Calculations on the Y-Cu-In compound Y11Cu4In9 (Cmmm) with r2SCAN yield a hull distance of 3 meV atom⁻¹, a cohesion energy of 3.98 eV atom⁻¹, a N(EF) of 0.62 per eV per atom, a γ_bare of 35.0 mJ/(mol K²) and a D_calc of 6.48 g cm⁻³.
Calculations on La2Y9Sc (P4/mmm) with r2SCAN yield a hull distance of 50 meV atom⁻¹, a cohesion energy of 4.03 eV atom⁻¹, a N(EF) of 0.85 per eV per atom, a γ_bare of 24.1 mJ/(mol K²) and a D_calc of 4.62 g cm⁻³.
Calculations on the Ni-Rh compound NiRh5 (Pmmm) with r2SCAN yield a hull distance of 25 meV atom⁻¹, a cohesion energy of 5.29 eV atom⁻¹, a N(EF) of 1.24 per eV per atom, a γ_bare of 17.52 mJ/(mol K²) and a D_calc of 11.92 g cm⁻³.
Calculations on yttrium uranium carbide (YUC2) (R-3m) with r2SCAN yield a hull distance of 0.0 meV atom⁻¹, a cohesion energy of 6.64 eV atom⁻¹, a N(EF) of 0.36 per eV per atom, a γ_bare of 3.40 mJ/(mol K²), a D_calc of 9.05 g cm⁻³ and a SOC-corrected formation energy of -0.492 eV atom⁻¹.
With r2SCAN+rVV10, we obtain for silver indium bromide (Ag6InBr12) (R-3) a hull distance of 42 meV atom⁻¹, a cohesion energy of 2.54 eV atom⁻¹, a N(EF) of 0.31 per eV per atom, a γ_bare of 13.9 mJ/(mol K²) and a D_calc of 5.46 g cm⁻³.
Calculations on Y4Ta2Ge3C3 (C2/c) with r2SCAN yield a hull distance of 97 meV atom⁻¹, a cohesion energy of 6.30 eV atom⁻¹, a N(EF) of 0.32 per eV per atom, a γ_bare of 9.0 mJ/(mol K²), a D_calc of 7.54 g cm⁻³ and a SOC-corrected formation energy of -0.725 eV atom⁻¹.
Calculations on Ca3Pd2Au2Ge4 (Immm) with r2SCAN yield a hull distance of 31 meV atom⁻¹, a cohesion energy of 4.08 eV atom⁻¹, a N(EF) of 0.48 per eV per atom, a γ_bare of 12.3 mJ/(mol K²), a D_calc of 7.31 g cm⁻³ and a SOC-corrected formation energy of -0.740 eV atom⁻¹.
With r2SCAN+rVV10, we obtain for BiInS2 (R-3m) a hull distance of 166 meV atom⁻¹, a cohesion energy of 3.25 eV atom⁻¹, a N(EF) of 0.011 per eV per atom, a γ_bare of 0.12 mJ/(mol K²), a D_calc of 6.30 g cm⁻³ and a SOC-corrected formation energy of -0.355 eV atom⁻¹.
Calculations on Cs2Pa2PuTe6 (C2/m) with r2SCAN+rVV10 yield a hull distance of 20 meV atom⁻¹, a cohesion energy of 4.34 eV atom⁻¹, a N(EF) of 0.53 per eV per atom, a γ_bare of 13.6 mJ/(mol K²), a D_calc of 6.02 g cm⁻³ and a SOC-corrected formation energy of -1.231 eV atom⁻¹.
With r2SCAN, we obtain for the Ba-Sr-Mg compound Ba2Sr6Mg (Immm) a hull distance of 84 meV atom⁻¹, a cohesion energy of 1.78 eV atom⁻¹, a N(EF) of 1.00 per eV per atom, a γ_bare of 21.15 mJ/(mol K²) and a D_calc of 2.71 g cm⁻³.
Calculations on Ce2PdGa12 (P4/nbm) with r2SCAN yield a hull distance of 3 meV atom⁻¹, a cohesion energy of 3.55 eV atom⁻¹, a N(EF) of 0.31 per eV per atom, a γ_bare of 10.8 mJ/(mol K²) and a D_calc of 7.05 g cm⁻³.
With r2SCAN, we obtain for the Ag-In-Al compound Ag3InAl (P21/c) a hull distance of 72 meV atom⁻¹, a cohesion energy of 2.91 eV atom⁻¹, a N(EF) of 0.29 per eV per atom, a γ_bare of 3.45 mJ/(mol K²) and a D_calc of 8.60 g cm⁻³.